Calculated properties

Within PBEsol+D3(BJ), Au1 Cs1 O2 in C2/m (remark: doubtful: it relaxed to a cell whose proportions differ from the given one's by over 8%) is found to have a mh* (harmonic average over directions) of 1.351 m₀.